Calculated properties

r2SCAN-D4 run on SiF₂I(CN) as modeled finished: lattice energy E_latt = 57.2 kJ/mol, mole volume = 77.5 cm³/mol
optB86b-vdW run on TaI₄Br (space group C2/m) finished: lattice energy (E_latt) = 227.9 kJ/mol
r2SCAN+D4 run on AuTaCl₇ (space group P1) finished: lattice energy (E_latt) = 135.4 kJ/mol, crystal lattice energy with the vdW correction omitted = 44.7 kJ/mol